At the r2SCAN level, Sr2Mn2CP2 in C2/m shows a conventional cell volume (14 atoms) of 248.3 Å³ and a volume per atom of 17.74 Å³.

According to r2SCAN+U, Co4O9P2Cl in Pmn21, #31 has a cell volume (32 atoms) of 433.0 Å³ and a volume per atom of 13.53 Å³.

According to r2SCAN+U+rVV10, Sn2VO6 in P21/c has a unit-cell volume (18 atoms) of 202.1 Å³.

According to PBEsol, NbMo4 in I4/m has a volume of the conventional unit cell (Z = 2) of 157.1 Å³ and a volume per atom of 15.71 Å³.